Compound	Space group	System	experimental value	Method	Remark	Result
Pb2FeNbO6	Fm-3m	+1.6% uniaxial strain along [110]	unstrained PbFe0.5Nb0.5O3 (alloy, rhombohedral perovskite, R3): ordered moment = 2.55 μB (polycrystal, for Fe, 4.2 K, neutron diffraction)	r2SCAN	not the ground state	largest single-site spin moment (m<sub>max</sub>) 4.137 Bohr magnetons; energy relative to the unstrained structure 2.036 meV per atom; σ (uniaxial, tension positive) 3.344 GPa
Na<sub>3</sub>SmMn<sub>3</sub>O<sub>3</sub>(AsO<sub>4</sub>)<sub>3</sub>	P6<sub>3</sub>/m, No. 176	-	-	r²SCAN+U shifted to the HSE06 gap	-	refractive index perpendicular to the c axis at 589 nm 1.84; refractive index along the c axis at 589 nm 1.95
Ba<sub>11</sub>Cd<sub>6</sub>Sb<sub>12</sub>	C2/m, No. 12	-	-	r²SCAN+rVV10	-	cell volume per atom 36.1 Å³/atom
La<sub>2</sub>Cu<sub>3</sub>Ga	Fmmm, No. 69	(111) slab, outermost layer 2 Cu, subsurface 2 La	-	r2SCAN	-	Cu surface-atom displacement along the outward normal, referenced to the slab center -0.27 Å
MgTiAu<sub>2</sub>Si<sub>2</sub>	P-6m2, No. 187	-	-	r²SCAN-L	-	mean density of states in a window of roughly ±0.2 eV centred on E<sub>F</sub> 0.333 states/eV per atom; spin polarization ratio near the Fermi energy 30.06 %; largest single-site spin moment (m<sub>max</sub>) 0.209 Bohr magnetons
CH<sub>6</sub>ClN<sub>2</sub>NaO<sub>2</sub>	Pmn2<sub>1</sub>, No. 31	-	-	r²SCAN+rVV10	-	closest O–H contact distance 0.98 Å; closest N–H contact distance 1.01 Å; closest C–O contact distance 1.26 Å; closest H–Cl contact distance 2.16 Å; closest Na–O contact distance 2.31 Å
Cs<sub>4</sub>CdF<sub>6</sub>	R-3c, No. 167	-	-	r²SCAN shifted to the HSE06 gap	-	lowest photon energy with direct absorption coefficient α<sub>dir</sub> ≥ 1 μm⁻¹ 7.16 eV; calculated E<sub>onset</sub> − E<sub>g</sub> 0.43 eV; lowest photon energy with direct absorption coefficient α<sub>dir</sub> ≥ 10 μm⁻¹ 7.98 eV; direct optical absorption coefficient α at λ = 589 nm 0.00 per μm; ideal PCE at 0.5 μm absorber thickness (direct transitions only) 0.0 %
Mo<sub>2</sub>V<sub>2</sub>FeCoGa<sub>2</sub>	P-4m2, No. 115	-	-	BEEF-vdW	-	mean density of states in a window of roughly ±0.2 eV centred on E<sub>F</sub> 0.949 states/eV per atom; spin polarization ratio near the Fermi energy -50.13 %; largest single-site spin moment (m<sub>max</sub>) 1.282 Bohr magnetons
amorphous Y2O3	-	interstitial C	-	HSE06	this method failed its lab check; a learned potential made the glass	standard deviation of the (-3/-4) trap level above E<sub>V</sub> among sites 0.38 eV; standard deviation of the (+4/+2) trap level above E<sub>V</sub> among sites 0.29 eV; standard deviation of the (+2/0) trap level above E<sub>V</sub> among sites 0.26 eV; standard deviation of the (+1/-1) trap level above E<sub>V</sub> among sites 0.12 eV; standard deviation of the (-2/-4) trap level above E<sub>V</sub> among sites 0.38 eV; standard deviation of the (+2/-1) trap level above E<sub>V</sub> among sites 0.19 eV
ordered Mg<sub>0.5</sub>Zn<sub>0.5</sub>O	I-42d, No. 122	(001)-plane biaxial strain: -0.75%	-	PBEsol	-	electron band mass 0.27 mₑ
Cr<sub>2</sub>MnGeN	Pmm2, No. 25	-	-	r2SCAN	-	cell volume per atom 12.8 Å³/atom
K<sub>2</sub>Ba<sub>2</sub>GaGe<sub>2</sub>	P4<sub>2</sub>/mmc, No. 131	-	-	a learned potential, on a structure that the potential relaxed and DFT didn't	-	volume after relaxation with a machine-learning interatomic potential instead of DFT 43.75 Å³/atom; energy of formation ΔE<sub>f</sub> from a machine-learned interatomic potential at the geometry optimized with that potential rather than DFT -0.270 eV atom⁻¹; machine-learned force field energy above the hull of competing phases (MLFF-optimised geometry, not optimised by DFT) 185 meV per atom
La6Sn2NO	Fm-3m	As substituting for N, 1 in 4	-	r2SCAN	doubtful	energy of substitution 2.31 eV
MgMnFeO<sub>4</sub>	P4<sub>1</sub>22, No. 91	-	-	r²SCAN+U	-	electron effective mass in the ab plane 0.83 mₑ; electron m* (∥ c) 1.4 mₑ
Pd<sub>2</sub>PbBi	Cm, No. 8	-	-	r2SCAN	-	theoretical density 12.3 g/cm³
LaCeTaN<sub>4</sub>	Cmcm, No. 63	-	-	r2SCAN	-	cell volume per atom 14.6 Å³/atom